CsO (space group Immm, #71); LDA; unit cell volume: 192.6 Å³; number of atoms in the cell: 8; volume per atom: 24.08 Å³
CsSbSe2 (space group R3m, #160); r²SCAN; volume of the unit cell (hexagonal axes, 12 atoms): 395.1 Å³
Ge2O12Y5 (space group C2/m, #12); SOGGA; unit cell volume (38 atoms): 473.8 Å³
Co4SnU (space group F-43m, #216); MACE-MPA-0 (machine-learned potential); volume of the unit cell (Z = 4): 341.0 Å³
Pd3Rb2S4 (space group Fddd, #70); rev-vdW-DF2; cell volume V: 1771 Å³; number of atoms in the cell: 72
Cl2F4FeMn (space group P-42_1m, #113); r2SCAN+U; cell volume V: 243.2 Å³; number of formula units Z: 2
NbO8Ta2W (space group P-1, #2); PBE; cell volume (Z = 1): 141.7 Å³; volume per atom: 11.81 Å³
AlGa2In2N5 (space group R3m, #160); LDA; unit cell volume (hexagonal axes): 377.5 Å³; number of atoms in the cell: 30
Mn3FeCo4P4 (space group Pm); PBE; cell volume (Z = 1): 134.2 Å³
zinc-blende GeSi (space group F-43m, #216); LDA; unit-cell volume (8 atoms): 164.7 Å³
AlCr2O6Y (space group R3, #146); r²SCAN; volume of the conventional unit cell (hexagonal axes, Z = 3): 311.1 Å³; volume per atom: 10.37 Å³
TaNbAsP (space group Imm2); r²SCAN; unit cell volume: 133.3 Å³; number of atoms in the cell: 8; volume per atom: 16.67 Å³